Computed values

crystal, space group, method, "CV per unit volume at 298 K (r²SCAN, harmonic) [MJ/(m³·K)]"
monoclinic copper(II) fluoride, -, "derived from harmonic phonons (r2SCAN, with PBEsol's Born charges)", 3.07
NiCu2Li4O5, C2/m, "derived from harmonic phonons (r2SCAN, with PBEsol+U's Born charges)", 3.47